DFT results

formula  symmetry  system  functional  remark  result
MnP-type nickel monosilicide  -  dilute substitutional boron impurity at the silicon site  r2SCAN  with a chemical potential of -0.31 eV for the replaced atom  heat of solution ΔH_sol from the pure element 1.05 eV
Co₂₃B₆  #225  dilute substitutional tantalum impurity at the cobalt site  r2SCAN  with a chemical potential of 0.0 eV for the replaced atom  heat of solution ΔH_sol from the pure element -1.80 eV
TiVN₂  #123  dilute Bi dopant  r2SCAN  it replaces V; with a chemical potential of -1.68 eV for the replaced atom  heat of solution ΔH_sol from the pure element 6.60 eV
1T-platinum ditelluride  -  dilute Mn dopant  r2SCAN+rVV10  it replaces Pt; with a chemical potential of -1.28 eV for the replaced atom  heat of solution ΔH_sol from the pure element -1.07 eV
ThPtGa  #189  dilute Si dopant  r2SCAN  it replaces Ga; with a chemical potential of -0.79 eV for the replaced atom  heat of solution ΔH_sol from the pure element -0.45 eV
L12-ordered CrPt₃  -  dilute Al dopant  r2SCAN  it replaces Cr; with a chemical potential of -1.19 eV for the replaced atom  heat of solution ΔH_sol from the pure element -2.66 eV
rhombohedral Sb  R-3m  dilute Zr solute  r2SCAN+rVV10  it replaces Sb  heat of solution ΔH_sol from the pure element 0.30 eV; solution energy E_sol at solute saturation 2.29 eV; volume change ΔV -9.4 Å³ per solute atom